According to PBE, InY$_{3}$N [Pm$\bar{3}$m, cubic] has a unit cell volume of 112.0 Å³, a number of formula units Z of 1 and a volume per atom of 22.40 Å³. At the MACE-MPA-0 (machine-learned potential) level, BeMg$_{3}$N$_{2}$O [P4/mmm, tetragonal] shows a unit cell volume (Z = 1) of 72.42 Å³. According to r²SCAN, V2CrGaO6 [R3] has a unit cell volume (hexagonal axes) of 297.9 Å³ and a number of formula units Z of 3. According to rev-vdW-DF2, Al$_{2}$GeS [I$\bar{4}$2d, tetragonal] has a unit cell volume (16 atoms) of 354.6 Å³. According to r²SCAN, FeCaOSe [P2$_{1}$, monoclinic] has a unit cell volume of 151.2 Å³ and a number of formula units Z of 2. At the r2SCAN+U level, MnLi$_{3}$Br$_{2}$Cl$_{3}$ [Pm, monoclinic] shows a unit cell volume (Z = 2) of 419.8 Å³ and a volume per atom of 23.32 Å³. According to r²SCAN, Nb$_{2}$Sc$_{2}$C$_{3}$ [C2/m, monoclinic] has a unit cell volume (Z = 2) of 191.5 Å³ and a volume per atom of 13.68 Å³. According to r2SCAN0, Zn$_{3}$BeSTe$_{3}$ [R3m, rhombohedral] has a unit cell volume (hexagonal axes) of 587.9 Å³, a number of formula units Z of 3 and a volume per atom of 24.50 Å³.